When Li4PdNp3S8 (C2/m, #12) is calculated with DFT-r2SCAN, the Li–S nearest-neighbor distance is 2.43 Å, the Pd–S nearest-neighbor distance is 2.44 Å and the Np–S nearest-neighbor distance is 2.72 Å.
We ran r2SCAN+rVV10 on C17H13NOS2 (P-1, #2) and found that its C–H nearest-neighbor distance is 1.08 Å, its C–O nearest-neighbor distance is 1.22 Å, its distance between nearest carbon atoms is 1.35 Å, its C–N nearest-neighbor distance is 1.36 Å and its C–S nearest-neighbor distance is 1.65 Å.
We ran DFT-r2SCAN on Hf4SnPN2 (P-6m2) and found that its Hf–N nearest-neighbor distance is 2.27 Å, its Hf–P nearest-neighbor distance is 2.60 Å and its Hf–Sn nearest-neighbor distance is 3.02 Å.
When RbZnScSe3 (Cmcm, #63) is calculated with r2SCAN+rVV10, the Zn–Se nearest-neighbor distance is 2.41 Å, the Sc–Se nearest-neighbor distance is 2.73 Å and the Rb–Se nearest-neighbor distance is 3.42 Å.